| Crystal | Symmetry | Theory | Result |
|---|---|---|---|
| PdTe2 | P-3m1 | r2SCAN+D3(BJ) | unit cell volume 73.03 Å³; number of formula units Z 1 |
| Na3Bi (trisodium bismuthide) | P-3c1, No. 165 | r2SCAN+rVV10 | unit-cell volume 725.8 Å³; number of atoms in the cell 24; volume per atom 30.24 Å³ |
| ZrTiGeSi3 | C2, No. 5 | r2SCAN+D3(BJ) | cell volume V 185.9 Å³; number of formula units Z 2 |
| BeCd3Te4 | Cm, No. 8 | r²SCAN | unit cell volume (Z = 2) 509.3 Å³; volume per atom 31.83 Å³ |
| TiMo | Cmmm, No. 65 | GGA-PBE | cell volume V (Z = 2) 63.77 Å³; volume per atom 15.94 Å³ |
| LiScFe2O4 | P4/mmm, No. 123 | GGA-PBE | unit cell volume 81.88 Å³; number of atoms in the cell 8; volume per atom 10.23 Å³ |
| MgY2GeN4 | I-42m, No. 121 | r²SCAN | unit cell volume (16 atoms) 240.2 Å³; volume per atom 15.01 Å³ |
| Mn2Pd3Ni3 | P4mm, No. 99 | GGA-PBEsol | cell volume 100.7 Å³; number of atoms in the cell 8; volume per atom 12.59 Å³ |
| ordered Zr0.5Ti0.5N | P4/mmm, No. 123 | GGA-PBEsol | conventional cell volume 42.83 Å³; number of atoms in the cell 4 |
| TaNbC2 | P-6m2, No. 187 | PET-OMAD-S (machine-learned potential) | unit-cell volume 51.71 Å³; number of formula units Z 1 |
| Na2SrGeS4 | I-42m, No. 121 | MACE-MPA-0 (machine-learned potential) | unit-cell volume (Z = 2) 390.7 Å³ |
| ordered Hf0.5Zr0.25Ti0.25O2 | P-42m, No. 111 | MACE-MPA-0 (machine-learned potential) | conventional cell volume (12 atoms) 132.5 Å³ |